DFT results

Be16 Co6 V1 (Fd3̄m); r2SCAN; volume of the unit cell 1671 Å³; number of formula units Z 8
Zr3Pd3CdAs2 (Imm2); r²SCAN+rVV10; volume of the unit cell 354.2 Å³; number of atoms in the cell 18
caesium lead chloride (CsPbCl₃) (R3̄c); HSE06; volume of the unit cell (hexagonal axes) 1088 Å³; number of formula units Z 6; volume per atom 36.27 Å³
Li1 O2 V1 (P6₃/mmc); PBEsol; volume of the unit cell 63.76 Å³; number of atoms in the cell 8